Task: estimate the HSE06 hybrid DFT result for rhombohedral RaB$_2$H$_6$ (space group R3m, rhombohedral).
Answer: computed band gap 4.81 eV

Task: estimate the r2SCAN meta-GGA result for La3Mg7Ge4 (space group C2/m).
Answer: mean Bader basin volume (La) 26.0 Å³, mean Bader basin volume (Mg) 11.6 Å³ and mean Bader basin volume (Ge) 41.7 Å³

Task: estimate the r2SCAN meta-GGA result for cubic rubidium ytterbium fluoride RbYbF$_3$ (space group Pm$\bar{3}$m, cubic).
Answer: plasma frequency 1.47 eV, rms Fermi velocity 1.45 ×10⁵ m/s, resistivity times mean free path 83.9 ×10⁻¹⁶ Ω m² and spin polarisation of current 13 %

Q: What does r2SCAN+rVV10 give for amorphous Ge$_{30}$S$_{40}$Se$_{30}$ (remark: a learned potential made the glass)?
A: The density is 3.307 g/cm³, the Young's modulus is 15.595 GPa, the mean coordination is 2.597, the mean bond length is 2.288 Å and the formation energy is -0.233 eV/atom.

Task: estimate the r2SCAN+SOC result for trigonal rubidium mercury manganese chloride Rb$_3$Hg$_2$MnCl$_9$ (space group P$\bar{3}$m1, trigonal).
Answer: magnetic anisotropy constant 0.0031 MJ/m³ and magnetic anisotropy energy 0.0080 meV per magnetic atom

Q: What does HSE06 hybrid DFT give for triclinic iron(II) pyroborate (10$\bar{2}$) (space group P$\bar{1}$, triclinic) (O-terminated, with O and Fe$_2$B$_2$O beneath, from the bulk band edges)?
A: The surface ionization energy is 5.12 eV.

Task: estimate the r2SCAN+SOC result for trigonal boron monosulfide (space group P$\bar{3}$m1, trigonal).
Answer: valence spin splitting 0.00 meV, valence spin splitting coefficient α 0.00 eV Å, conduction spin splitting 0.00 meV and conduction spin splitting coefficient α 0.00 eV Å

Task: estimate the r2SCAN meta-GGA result for Be2(BO3)F (space group R-3c) (at 300 K).
Answer: isochoric heat capacity 2.19 MJ/(m³ K)

Task: estimate the r2SCAN meta-GGA result for tetragonal barium tantalum oxide Ba$_3$Ta$_2$O$_7$ (space group I4/mmm, tetragonal).
Answer: interband ε2 (3 eV) 0.16 and interband ε2 (5 eV) 1.2

Task: estimate the r2SCAN meta-GGA result for Na3Ca3InP4 (space group P63mc).
Answer: mean Bader charge (Na) 0.81 e, mean Bader charge (Ca) 1.43 e, mean Bader charge (In) 0.66 e and mean Bader charge (P) -1.85 e

Q: What does Boltzmann equation in PET-MAD, on a structure that the potential relaxed and DFT didn't give for rhombohedral rhodium iridium sulfide RhIrS$_3$ (space group R$\bar{3}$, rhombohedral) (temperature: 300)?
A: The share of the lattice thermal conductivity that is tunnelling between modes at 300 K by the Boltzmann equation in a learned potential is 0.46 %, the share of the heat-carrying phonons' scattering that is by four-phonon collisions at 300 K by the Boltzmann equation in a learned potential is 1.8 %, the free path beyond which half of the heat is carried at 300 K by the Boltzmann equation in a learned potential is 128.5 nm, the lattice thermal conductivity along a at 300 K by the Boltzmann equation in a learned potential is 20.00 W/(m K), the lattice thermal conductivity along b at 300 K by the Boltzmann equation in a learned potential is 20.00 W/(m K) and the lattice thermal conductivity along c at 300 K by the Boltzmann equation in a learned potential is 17.02 W/(m K).

Task: estimate the r2SCAN shifted to the HSE06 gap result for cubic aluminum orthoniobate (space group F$\bar{4}$3m, cubic).
Answer: onset of direct absorption at 10 per μm 6.59 eV, direct absorption at 589 nm 0.00 per μm and efficiency of an ideal solar cell 0.5 μm thick by direct absorption 0.0 %

Q: What does r2SCAN meta-GGA give for BaGeV2O8 (space group P-3) (at 300 K)?
A: The lattice thermal conductivity is 2.5 W/(m K), the isotopically pure lattice thermal conductivity is 2.5 W/(m K), the lattice thermal conductivity in 100 nm grains is 2.0 W/(m K), the lattice thermal diffusivity is 1.2 mm²/s, the isochoric heat capacity is 2.12 MJ/(m³ K) and the heat capacity weighted anharmonic linewidth percent of frequency is 3.2.

Task: estimate the r2SCAN meta-GGA result for LaRuGeF (space group P4/nmm).
Answer: electrons per atom (filled shells, Ge 4s) 1.3, band centre from the Fermi level (filled shells, Ge 4s) -8.95 eV, electrons per atom (filled shells, Ge 4p) 2.8, band centre from the Fermi level (filled shells, Ge 4p) -2.92 eV, electrons per atom (filled shells, F 2p) 5.5 and band centre from the Fermi level (filled shells, F 2p) -7.39 eV

Q: What does r2SCAN meta-GGA give for trigonal Ti$_4$SbAs$_2$P (space group P$\bar{3}$m1, trigonal)?
A: The resistivity times mean free path along worst axis is 71.2 ×10⁻¹⁶ Ω m².

Task: estimate the r2SCAN+rVV10 result for Ta2P3Se8 (space group Pbam).
Answer: plasma frequency 2.91 eV, rms Fermi velocity 5.17 ×10⁵ m/s, resistivity times mean free path 33.0 ×10⁻¹⁶ Ω m², lowest plasma frequency 1.12 eV, highest plasma frequency 4.73 eV and resistivity times mean free path along best axis 13.5 ×10⁻¹⁶ Ω m²

Task: estimate the r2SCAN meta-GGA result for orthorhombic strontium copper palladium oxide Sr$_2$CuPdO$_5$ (space group Cmc2$_1$, orthorhombic).
Answer: Neel temperature 39 K, mean field temperature 128 K, Curie Weiss temperature -99 K, magnon bandwidth 83 meV and fastest magnon speed 38 km/s

Q: What does r2SCAN, with independent particles give for monoclinic TaNbMoSi6 (space group P2, No. 3)?
A: The film's extinction coefficient k at 365 nm is 2.54 and the film's refractive index n at 365 nm is 3.96.

Task: estimate the r2SCAN with HSE06 band edges result for Ag vacancy in SrAgSF (space group P4/nmm) (in the growth that favours it most) (remark: The perfect crystal gains by a distortion that a defect or a carrier set off in another calculation, so it is probably unstable at 0 K, and these numbers are for the undistorted form).
Answer: formation energy with Fermi level at valence band top (charge 0) 0.90 eV and formation energy with Fermi level at valence band top (charge -1) 0.95 eV

Task: estimate the r2SCAN+rVV10 result for Pm-3m KMgF3(100) on P4/nmm LaCuOS(102), fit 2.
Answer: work of separation 0.917 J/m², shortest distance across 2.02 Å and interface dipole 0.0191 eV

Task: estimate the r2SCAN meta-GGA result for tetragonal barium yttrium zinc oxide Ba$_5$Y$_8$Zn$_4$O$_{21}$ (space group I4/m, tetragonal).
Answer: electrons per atom (filled shells, Ba 5p) 5.9, band centre from the valence band top (filled shells, Ba 5p) -11.10 eV, electrons per atom (filled shells, Y 4d) 1.3, band centre from the valence band top (filled shells, Y 4d) -2.63 eV, electrons per atom (filled shells, Zn 3d) 9.9 and band centre from the valence band top (filled shells, Zn 3d) -4.88 eV

Q: What does DFT (PBEsol) give for tetragonal Ni-Ga-Sn compound Ni$_{14}$GaSn (space group P4/mmm, tetragonal)?
A: The mean spin polarisation of a current that phonons alone scatter is 80 %, the largest spin polarisation along any direction of a current that phonons alone scatter is 84 %, the size of the mean spin polarisation of a current that phonons alone scatter is 80 % and the phonon-limited resistivity at 300 K along the best direction is 6.95 μΩ cm.

Q: What does r2SCAN meta-GGA give for orthorhombic V-Mn-Ga compound V$_5$Mn$_6$Ga (space group Immm, orthorhombic)?
A: The volume is 13.4 Å³/atom.

Task: estimate the r2SCAN meta-GGA result for Fe2CoGe (space group F-43m) (-2% biaxial strain in the (110) plane).
Answer: density of states within about 0.2 eV of the Fermi level 0.628 states/eV per atom, mean Fermi velocity 3.756 10⁵ m/s, spin polarisation near the Fermi level -33.92 %, largest spin moment on one atom 2.800 μB, energy relative to the unstrained cell 11.80 meV/atom and mean in-plane stress, positive in tension -8.402 GPa